DFT results

[PBEsol+DMFT] TiCu8 [I4/mmm], (110) surface, 10.9 Å film: Sommerfeld constant = 19.485 mJ/(mol K²)
[PBEsol+DMFT] Co2Hf3Ge4 [C2/m, no. 12]: Sommerfeld constant = 15.201 mJ/(mol K²)
[PBEsol+DMFT] NiPtCuAl3 [Pmm2, no. 25]: Sommerfeld constant = 8.652 mJ/(mol K²)
[PBEsol+DMFT] RhCo3Ni2Ga6 [I4/mmm, no. 139], +1.5% biaxial strain in the (110) plane: Sommerfeld constant = 30.66 mJ/(mol K²)
[PBEsol+DMFT] Ni2CuMg3 [P-3m1, no. 164]: Sommerfeld constant = 7.692 mJ/(mol K²)
[PBEsol+DMFT] SrMnRuP2 [I-4m2] (remark: not the ground state): Sommerfeld constant = 16.090 mJ/(mol K²)
[PBEsol+DMFT] Ti2Mo [C2/m, no. 12]: Sommerfeld constant = 11.157 mJ/(mol K²)
[PBEsol+DMFT] YHfCoGe2 [I-4m2]: Sommerfeld constant = 10.490 mJ/(mol K²)
[PBEsol+DMFT] PbTiH4 [R-3m, no. 166]: Sommerfeld constant = 4.536 mJ/(mol K²)
[PBEsol+DMFT] MoIr [P-6m2, no. 187]: Sommerfeld constant = 3.888 mJ/(mol K²)
[PBEsol+DMFT] Fe3GaCd2 [P4/mmm], on the lattice of Fe3GaAl2: Sommerfeld constant = 107.34 mJ/(mol K²)
[PBEsol+DMFT] La4CuO7 [C2/m, no. 12], at 20 GPa: Sommerfeld constant = 2.34 mJ/(mol K²)
[PBEsol+DMFT] RhNiAl2 [Fm-3m, no. 225]: Sommerfeld constant = 6.132 mJ/(mol K²)
[PBEsol+DMFT] CoSn4 [P4/nbm], +1% biaxial strain in the (001) plane: Sommerfeld constant = 5.380 mJ/(mol K²)
[PBEsol+DMFT] Co2NiMgN [P4/mmm]: Sommerfeld constant = 34.800 mJ/(mol K²)
[PBEsol+DMFT] CoIrSi4 [R-3m, no. 166]: Sommerfeld constant = 4.782 mJ/(mol K²)
[PBEsol+DMFT] Co4Ni3 [I4/mmm, no. 139]: Sommerfeld constant = 121.94 mJ/(mol K²)
[PBEsol+DMFT] NbCu3 [Pm-3m, no. 221]: Sommerfeld constant = 25.680 mJ/(mol K²)
[PBEsol+DMFT] ScV3N4 [Cmmm, no. 65]: Sommerfeld constant = 19.976 mJ/(mol K²)
[PBEsol+DMFT] WTiO4 [P21212, no. 18]: Sommerfeld constant = 4.938 mJ/(mol K²)
[PBEsol+DMFT] Hf2MnCo3 [P63/mmc, no. 194] (remark: not the ground state): Sommerfeld constant = 25.500 mJ/(mol K²)
[PBEsol+DMFT] Ta3CrAl2C2 [P3m1], +2% biaxial strain in the (0001) plane: Sommerfeld constant = 9.592 mJ/(mol K²)
[PBEsol+DMFT] Nb2SSeTe2 [P3m1, no. 156], P3m1 order with 8% unlike pairs: Sommerfeld constant = 19.932 mJ/(mol K²)
[PBEsol+DMFT] NbSb4 [C2/c, no. 15]: Sommerfeld constant = 6.420 mJ/(mol K²)
[PBEsol+DMFT] TaCo2Al5 [I4/mmm, no. 139]: Sommerfeld constant = 3.272 mJ/(mol K²)
[PBEsol+DMFT] Y8FeSb3Te4 [R-3m, no. 166]: Sommerfeld constant = 26.14 mJ/(mol K²)
[PBEsol+DMFT] Co3Cu [Immm, no. 71]: Sommerfeld constant = 102.04 mJ/(mol K²)
[PBEsol+DMFT] Lu3NbN4 [Cmmm, no. 65]: Sommerfeld constant = 4.648 mJ/(mol K²)
[PBEsol+DMFT] TaNiPt [C2/m], +2% biaxial strain in the (001) plane: Sommerfeld constant = 3.840 mJ/(mol K²)
[PBEsol+DMFT] Ni5Cu (110) surface [P4/mmm, no. 123], 5.2 Å film: Sommerfeld constant = 202.44 mJ/(mol K²)
[PBEsol+DMFT] Co2Ag2CuRu [C2/m, no. 12]: Sommerfeld constant = 93.78 mJ/(mol K²)
[PBEsol+DMFT] Sr2Co3Ge [R-3m, no. 166]: Sommerfeld constant = 48.612 mJ/(mol K²)